Compound & Space group & Functional & Compression modulus [GPa] \\
\hline
orthorhombic HfNb3C2N2 & No. 47 & PET-MAD-S 1.6 (machine-learned potential) & 256 \\
tetragonal BaScTe2F & No. 123 & r²SCAN+rVV10 & 56 \\
monoclinic Ca3Cd2O5 & No. 12 & r²SCAN+rVV10 & 131 \\
orthorhombic Hf2ZrPdCu2Al3 & No. 38 & r2SCAN & 144 \\
monoclinic Ru2CuAl & No. 10 & MACE-MPA-0 (machine-learned potential) & 202 \\
monoclinic Hf4FeCoP2 & No. 6 & r2SCAN & 164 \\
tetragonal Ta4Rh3Au & No. 139 & PET-OMat-S (machine-learned potential) & 218 \\
Y3PtN & Cmcm & r2SCAN & 104 \\